First-principles data

3R-AgCoO₂, temperature: 300 by r2SCAN+U → c-axis lattice thermal conductivity at 300 K from the Boltzmann transport equation with r2SCAN+U 42.38 W m-1 K-1